Calculated properties

CsMnP (No. 129); r2SCAN+rVV10; interlayer slip barrier per unit area: 6.70 meV Å⁻²; sliding barrier ΔE_slide (larger value if there are two inequivalent gaps): 6.70 meV Å⁻²
Sc₂ZrC₂Bi₂ (No. 166); r2SCAN+D4; interlayer slip barrier per unit area: 1.82 meV Å⁻²; sliding barrier ΔE_slide (larger value if there are two inequivalent gaps): 1.82 meV Å⁻²
Pd₂Se₃ (No. 59); vdW-DF3-opt2; interlayer slip barrier per unit area: 3.46 meV Å⁻²; sliding barrier ΔE_slide (larger value if there are two inequivalent gaps): 3.46 meV Å⁻²
Ba₄O₃ (No. 166); rev-vdW-DF2; interlayer slip barrier per unit area: 0.54 meV Å⁻²; sliding barrier ΔE_slide (larger value if there are two inequivalent gaps): 0.54 meV Å⁻²